Computed values

Ag4Au5Al (P4/mmm) by r2SCAN → interband ε2 (3 eV) 5.2, interband ε2 (5 eV) 4.1
tetragonal CuGaSe2(110)/tetragonal Si3Ge(112) [diamond structure (110)] by r2SCAN+rVV10 with HSE06 band edges (remark: not checked against measurements) → valence offset (film less substrate) -0.57 eV, conduction offset (film less substrate) -0.03 eV
Mn5Sc2S8(001) (#119) by r2SCAN → surface energy 0.54 J/m²
Ti3MnRh2 (#123) by r2SCAN → bulk modulus 204 GPa
Tl2Pb(SeO4)2(0001) (#166), outermost layer Tl, subsurface 3 O, from the bulk band edges by HSE06 → surface electron affinity 1.67 eV
melt-quenched amorphous ZrO2-HfO2 (33 mol% HfO2, balance ZrO2) by r2SCAN+rVV10 (remark: a learned potential made the glass; this method failed its lab check; its conductivities tend to be low) → Allen-Feldman thermal conductivity at 300 K 0.975 W/(m K), thermal diffusivity at 300 K 0.381 mm²/s
InHfIr2 (#139) by optPBE-vdW → volume 17.3 Å³ per atom
Ba3CaSi2 (#72), N-for-Si substitution, Δμ at the growth limit of lowest defect ΔHf by r2SCAN with HSE06 band edges (remark: further charges may be stable) → formation energy with Fermi level at valence band top (charge +1) 1.43 eV, formation energy with Fermi level at valence band top (charge 0) 1.38 eV, formation energy with Fermi level at valence band top (charge -1) 2.26 eV, formation energy with Fermi level at valence band top (charge -2) 3.00 eV